crystal; space group; case; functional; remark; result
MgTa2O6; Pbcn; O vacancy, site 8d at 0.08 0.12 0.59; r2SCAN with HSE06 band edges; -; PL FWHM (300 K, hole capture, initial charge +1) 0.70 eV
K2HfH6; P-62m; K vacancy; r2SCAN with HSE06 band edges; further charges may be stable; free-to-bound emission linewidth at 300 K (electron capture in charge state 0) 1.01 eV
rutile TiO2; P42/mnm, #136; hydrogen interstitial; DFT-HSE06; further charges may be stable; PL FWHM (300 K, hole capture, initial charge 0) 0.62 eV
Ca6K2Si4O15; P2/c, #13; silicon vacancy, Wyckoff position 4g (0.22, 0.21, 0.24); r2SCAN with HSE06 band edges; -; free-to-bound emission linewidth at 300 K (electron capture in charge state -3) 0.70 eV
SnCsSe3; P-1, #2; nitrogen substitutional on selenium, Wyckoff position 2i (0.19, 0.62, 0.61); r2SCAN+rVV10 with HSE06 band edges; -; PL FWHM (300 K, hole capture, initial charge -1) 0.40 eV
chalcopyrite BeGeN2; -; beryllium on the germanium site; r2SCAN with HSE06 band edges; -; free-to-bound emission linewidth at 300 K (electron capture in charge state -1) 0.67 eV
ScAl7N8; Cm; Al on N's site, site 4b at 0.03 0.26 0.18; DFT-HSE06; further charges may be stable; free-to-bound emission linewidth at 300 K (electron capture in charge state +3) 0.51 eV
olivine-type SnMg2S4; -; antimony substitutional on tin; r2SCAN with HSE06 band edges; -; PL FWHM (300 K, hole capture, initial charge 0) 0.47 eV
hafnon (HfSiO4); -; tantalum substitutional on silicon; r2SCAN with HSE06 band edges; further charges may be stable; PL FWHM (300 K, hole capture, initial charge 0) 0.76 eV
layered monoclinic GeS2; -; germanium self-interstitial; r2SCAN+rVV10 with HSE06 band edges; further charges may be stable; PL FWHM (300 K, hole capture, initial charge +1) 0.34 eV
Ca2Sb2S5; P21/c, #14; antimony on the calcium site, Wyckoff 4e, x = 0.11, y = 0.22, z = 0.31; r2SCAN+rVV10 with HSE06 band edges; -; PL FWHM (300 K, hole capture, initial charge 0) 0.40 eV
Al4BaS7; Pmn21, #31; aluminum self-interstitial; r2SCAN with HSE06 band edges; further charges may be stable; PL FWHM (300 K, hole capture, initial charge +1) 0.48 eV
tetragonal TiBaO3; -; lanthanum substitutional on titanium; DFT-HSE06; "further charges may be stable; By its imaginary polar vibration the perfect crystal would distort at 0 K, and these numbers are for the undistorted form"; free-to-bound emission linewidth at 300 K (electron capture in charge state 0) 0.70 eV
Sr2NdTaO6; P21/c; Li on Sr's site; r2SCAN with HSE06 band edges; -; free-to-bound emission linewidth at 300 K (electron capture in charge state 0) 0.70 eV
In4AsP3; P-43m, #215; phosphorus vacancy; r2SCAN+rVV10 with HSE06 band edges; -; PL FWHM (300 K, hole capture, initial charge -1) 0.25 eV
Dy2O3; Ia-3; interstitial C; r2SCAN with HSE06 band edges; -; PL FWHM (300 K, hole capture, initial charge +1) 0.79 eV
antiferroelectric ZrPbO3; -; iron substitutional on zirconium; DFT-HSE06; -; PL FWHM (300 K, hole capture, initial charge -2) 0.66 eV
ZrHf3O8; I-42m, #121; niobium substitutional on hafnium, 2a (0, 0, 0); DFT-HSE06; -; PL FWHM (300 K, hole capture, initial charge 0) 0.70 eV
Y2(CN2)3; R-3c; Mg on Y's site; r2SCAN with HSE06 band edges; further charges may be stable; free-to-bound emission linewidth at 300 K (electron capture in charge state 0) 0.60 eV
Al3InP4; P-43m, #215; phosphorus self-interstitial; r2SCAN with HSE06 band edges; further charges may be stable; PL FWHM (300 K, hole capture, initial charge -1) 0.29 eV
Sn2ZnMgAs4; I-4, #82; oxygen substitutional on arsenic; r2SCAN+rVV10 with HSE06 band edges; further charges may be stable; PL FWHM (300 K, hole capture, initial charge -1) 0.27 eV
tetragonal ZrO2; -; ruthenium interstitial; DFT-HSE06; further charges may be stable; free-to-bound emission linewidth at 300 K (electron capture in charge state +3) 0.65 eV
Mo3Sc2O12; Pbcn, #60; hydrogen interstitial; r2SCAN with HSE06 band edges; -; PL FWHM (300 K, hole capture, initial charge 0) 0.80 eV
C40 CrSi2; -; arsenic substitutional on silicon; r2SCAN with HSE06 band edges; -; PL FWHM (300 K, hole capture, initial charge 0) 0.22 eV